Computed values

Eu3Mn2CmO8 in Amm2, Mössbauer hyperfine parameters of 151Eu; r2SCAN; average isomer shift relative to EuF3 -7.5 mm/s